Computed values

[r²SCAN+rVV10] Zr5Te6(11-20) (P-3m1)/AuSn(10-11) (P63/mmc): work of interfacial separation = 1.56 J/m², minimum interfacial distance = 2.73 angstrom, contact potential difference Φ(Zr5Te6) − Φ(AuSn) = -0.94 eV